At the DFT-HSE06 level, Sn migration by the interstitial mechanism in HfO2 [P21/c] (monoclinic, charge +4) shows a migration barrier (within the (-1 0 2) plane) of 2.49 eV.

According to DFT-r2SCAN, Ta migration by the vacancy mechanism in NiSi2 [Fm-3m] (fluorite-type, on Ni's site, paired with a vacancy of Ni) (remark: In r2SCAN the search met a form with two or more host atoms on other elements' sites, 1.7 eV under the path's top) has a migration barrier (in all three dimensions) of 2.77 eV and a top of the highest hop in which the guest moves of 2.70 eV.